DFT results

| crystal | symmetry | system | functional | remark | result |
|---|---|---|---|---|---|
| PtHfS₄ | #12 | - | BEEF-vdW | - | theoretical band-gap energy 1.12 eV |
| (110)-oriented NiCaSi₂O₆ surface | #15 | top layer O, then Ni | r²SCAN+U | - | occupied surface-state level above the bulk VBM 0.20 eV; unoccupied surface-state depth (Ec − Ess) 0.78 eV; average surface stress (fxx + fyy)/2 (positive in tension) 1.4 N/m |
| TiBiGeO₆ | #163 | - | DFT (r2SCAN) | - | N(EF) including spin-orbit coupling 0.28 per eV per atom |
| Au₂AgCsSe₂ | #12 | - | hybrid DFT (HSE06) | - | theoretical direct band gap 2.954 eV; hole effective mass (harmonic mean over directions) 0.551 m0 |
| Ca2CuAuO4 | P4/mmm | - | HISS | - | lowest zone-center optical phonon frequency (negative if imaginary) -76.52 cm^-1 |
| V4GaSiN2 | P-6m2 | - | DFT (r2SCAN) | - | N-site Vzz 0.36 ×10²¹ V/m²; (Vxx − Vyy)/Vzz at the N site 0.39; magnitude of e²qQ/h at the N site 0.176 MHz; highest ν_NQR(N) 0.149 MHz |
| film of orthorhombic ZrSi(010) on tetragonal InGaP₂(001) [zincblende (100)] | - | - | r²SCAN+rVV10 with HSE06 band edges | this method failed a lab check: a barrier's change between two metals on one substrate | Schottky barrier height for electrons 0.80 eV; Schottky barrier height for holes 0.98 eV |
| TiAsTe | #71 | - | DFT (r2SCAN) | - | energy of the highest-frequency phonon mode 37 meV |
| YCe₃Tl₄S₈ | #166 | at 300 K | r²SCAN+rVV10 | - | frequency below which phonons contribute 50% of κL in 100 nm grains 72 cm^-1; frequency below which phonons contribute 90% of κL in 100 nm grains 188 cm^-1 |
| Rb3Cd2Cl7 | I4/mmm | - | r²SCAN+rVV10 | - | valence-band separation Ev1 − Ev2 0.00 eV |
| NiCaGe₂ | #63 | neutral vacancy on the Ni sublattice, Ni-rich | DFT (r2SCAN) | - | unrelaxed formation energy E_f 1.29 eV; ΔM_tot 0.0 Bohr magnetons |
| NiCu₂GeO₄ | #42 | - | r²SCAN+U | - | Bader volume averaged over Cu sites 12.6 Å^3; Bader volume averaged over Ni sites 10.9 Å^3; Bader volume averaged over Ge sites 7.7 Å^3; Bader volume averaged over O sites 12.2 Å^3 |
| Ga₄CuRh₅ | #123 | - | DFT (r2SCAN) | - | Bader volume averaged over Rh sites 16.1 Å^3; Bader volume averaged over Cu sites 10.8 Å^3; Bader volume averaged over Ga sites 10.6 Å^3 |
| C7H9N2O4P | P-1 | - | r²SCAN+rVV10 | - | O 2p PDOS per atom integrated over occupied states 5.0; oxygen 2p band centre (filled states only, valence band top at zero) -2.81 eV; N 2p PDOS per atom integrated over occupied states 3.7; nitrogen 2p band centre (filled states only, valence band top at zero) -4.94 eV |
| Ga₃Pt₄Sr₂Sb | #115 | - | DFT (r2SCAN) | - | C11 156 GPa; C12 58.8 GPa; C13 93.0 GPa; C33 143 GPa; C44 29.6 GPa; C66 4.7 GPa |
| Hf6O11S | P21/c | - | DFT (r2SCAN) | - | E_f -3.61 eV per atom |
| ZrCo3Al2 | P4/mmm | - | DFT (r2SCAN) | - | real dielectric function ε1(633 nm) 2.9; imaginary part of the dielectric function at 633 nm 20 |
| Zn₄MgS₃Se₂ | #119 | on the lattice of CdZn4S3Se2 | DFT-PBEsol | - | average electron effective mass 0.15 m0 |
| Sr6RhAu2N | P21/c | - | DFT (r2SCAN) | - | bare plasma frequency ωpl 1.71 eV; vF,rms 2.65 ×10⁵ m/s; product of resistivity and mean free path 48.2 ×10⁻¹⁶ Ω m²; ωp,min 1.62 eV; maximum plasma frequency 1.82 eV; ρλ along the most favorable axis 42.9 ×10⁻¹⁶ Ω m² |
| CsReO4 | Pnma | (011) surface, ending in Cs over O, from the bulk band edges | DFT (r2SCAN) | - | surface ionization energy 6.94 eV |
| gallium bismuthide | #12 | - | r²SCAN+rVV10 | - | ρλ figure of merit along the worst transport axis 17.9 ×10⁻¹⁶ Ω m² |
| Ga₂InSb₃ | #119 | - | hybrid DFT (HSE06) | doubtful: it includes the strain energy of another functional's geometry | E_f -0.23 eV per atom |
| Sn₂Bi₂S₅ | #62 | - | rev-vdW-DF2 | - | density ρ 6.00 g/cm³; energy above the convex hull of competing phases 25 meV atom⁻¹ |
| YScMgIn | F-43m | - | DFT (r2SCAN) | - | E_f -0.38 eV per atom |
| Al₄RhY₂Ge₂ | #139 | - | DFT (r2SCAN) | - | Y-4d N(EF) per eV per Y atom 0.49; Rh-4d N(EF) per eV per Rh atom 0.14; Al-3p N(EF) per eV per Al atom 0.11; Ge-4s N(EF) per eV per Ge atom 0.006; Ge-4p N(EF) per eV per Ge atom 0.11 |
| Lu₂CaO₄ | #62 | - | hybrid DFT (HSE06) | - | theoretical band-gap energy 5.35 eV |
| Na2Zn2(C2O4)3·2H2O | P21/c | - | hybrid DFT (HSE06) | - | theoretical Eg^dir 5.29 eV; theoretical SOC-corrected band gap 5.29 eV |
| Pd₃NiHf₂ | #99 | - | DFT (r2SCAN) | - | unscreened Drude ħω_p 4.44 eV; unscreened plasma energy (minimum over polarisation directions) 3.35 eV; first (lowest) plasmon energy 11.36 eV; solar absorptance at zero transmittance 50 %; visible light transmission (VLT) through a 10 nm film 38 %; hyperbolic bandwidth 0.00 eV |
| Ru₂CaC₂ | #139 | - | DFT (r2SCAN) | - | real dielectric function ε1(633 nm) 7.7; imaginary part of the dielectric function at 633 nm 9.2 |
| Al₆Cu₅LiTe₁₂ | #5 | - | DFT (r2SCAN) | - | shear modulus 25 GPa; modulus of elasticity in tension 64 GPa |
| Gd2Zn(SO4)2(TeO3)2 | P-1 | (001) surface, ending in Gd over O, from the bulk band edges | DFT (r2SCAN) | - | surface ionization energy 7.49 eV |
| CsGaHP3O10 | P2/c | - | DFT (r2SCAN) | - | magnitude of e²qQ/h at the Ga site 7.96 MHz; highest ν_NQR(Ga) 4.18 MHz; H-site Vzz 0.62 ×10²¹ V/m²; (Vxx − Vyy)/Vzz at the H site 0.35; magnitude of e²qQ/h at the H site 0.043 MHz; highest ν_NQR(H) 0.036 MHz |